Calculated properties

* monoclinic gallium sesquioxide, Zn–Li defect pair (Zn$_{Ga}$–Li$_{i}$): PBE0 binding energy E$_b$ (energy released on pairing) for Zn$_{Ga}^{1+}$ + Li$_{i}^{1+}$ → (Zn$_{Ga}$–Li$_{i}$)$^{2+}$ 0.00 eV, binding energy E$_b$ (energy released on pairing) for Zn$_{Ga}^{0}$ + Li$_{i}^{1+}$ → (Zn$_{Ga}$–Li$_{i}$)$^{1+}$ 0.28 eV, binding energy E$_b$ (energy released on pairing) for Zn$_{Ga}^{1-}$ + Li$_{i}^{1+}$ → (Zn$_{Ga}$–Li$_{i}$)$^{0}$ 0.75 eV
* alpha-quartz silicon(IV) oxide, C–Sn defect pair (C$_{Si}$–Sn$_{Si}$): DFT (r2SCAN) (remark: the host may rearrange around C_Si–Sn_Si(-1)) binding energy E$_b$ (energy released on pairing) for C$_{Si}^{0}$ + Sn$_{Si}^{1-}$ → (C$_{Si}$–Sn$_{Si}$)$^{1-}$ 0.96 eV
* 4H-SiC in P63mc, Sc on Si's site next to a vacancy of Si: hybrid DFT (HSE06) (remark: Sc_Si–v_Si(-4) may not be converged; Sc_Si–v_Si can rearrange into a lower defect; v_Si(-4) may not be converged; v_Si can rearrange into a lower defect) binding energy E$_b$ (energy released on pairing) for Fermi energy at the conduction band edge -0.93 eV
* monoclinic zirconium(IV) oxide in P2$_1$/c, monoclinic, Sc–Si defect pair (Sc$_{Zr}$–Si$_{Zr}$): hybrid DFT (HSE06) (remark: some electrons of Sc_Zr–Si_Zr(-3) may be the host's own; some electrons of Si_Zr(-2) may be the host's own) binding energy E$_b$ (energy released on pairing) for Sc$_{Zr}^{1-}$ + Si$_{Zr}^{2-}$ → (Sc$_{Zr}$–Si$_{Zr}$)$^{3-}$ -0.12 eV
* monoclinic hafnium(IV) oxide, Ba–S defect pair (Ba$_{Hf}$–S$_{O}$): PBE0 (remark: the host may rearrange around Ba_Hf(0)) binding energy E$_b$ (energy released on pairing) for Ba$_{Hf}^{0}$ + S$_{O}^{2+}$ → (Ba$_{Hf}$–S$_{O}$)$^{2+}$ 3.60 eV
* indium gallium zinc oxide in P2/m, monoclinic, Si–vacancy defect pair (Si$_{Ga}$–V$_{In}$), ordered alloy structure: PBE0 (remark: Si_Ga–v_In can rearrange into a lower defect) binding energy E$_b$ (energy released on pairing) for Si$_{Ga}^{1+}$ + V$_{In}^{2-}$ → (Si$_{Ga}$–V$_{In}$)$^{1-}$ 0.80 eV, binding energy E$_b$ (energy released on pairing) for Si$_{Ga}^{1+}$ + V$_{In}^{3-}$ → (Si$_{Ga}$–V$_{In}$)$^{2-}$ 1.03 eV
* aluminium nitride, C–C defect pair (C$_{N}$–C$_{N}$): PBE0 (remark: C_N–C_N(+4) may not be converged) binding energy E$_b$ (energy released on pairing) for C$_{N}^{1+}$ + C$_{N}^{3+}$ → (C$_{N}$–C$_{N}$)$^{4+}$ 3.65 eV
* hafnium zirconate in Pc, monoclinic, Si–vacancy defect pair (Si$_{Hf}$–V$_{Hf}$), ordered alloy structure: DFT (r2SCAN) (remark: Si_Hf–v_Hf(-4) may not be converged; v_Hf can rearrange into a lower defect) binding energy E$_b$ (energy released on pairing) for Si$_{Hf}^{0}$ + V$_{Hf}^{4-}$ → (Si$_{Hf}$–V$_{Hf}$)$^{4-}$ 1.25 eV
* cubic yttrium sesquioxide in Ia$\bar{3}$, cubic, Zr–vacancy defect pair (Zr$_{Y}$–V$_{Y}$): DFT (r2SCAN) (remark: the host may rearrange around Zr_Y–v_Y(+2); the host may rearrange around v_Y(+1)) binding energy E$_b$ (energy released on pairing) for Zr$_{Y}^{1+}$ + V$_{Y}^{1+}$ → (Zr$_{Y}$–V$_{Y}$)$^{2+}$ 0.05 eV
* α-aluminum(III) oxide, F–Ge defect pair (F$_{O}$–Ge$_{Al}$): DFT (r2SCAN) (remark: some electrons of F_O–Ge_Al(-3) may be the host's own) binding energy E$_b$ (energy released on pairing) for F$_{O}^{1-}$ + Ge$_{Al}^{2-}$ → (F$_{O}$–Ge$_{Al}$)$^{3-}$ 2.25 eV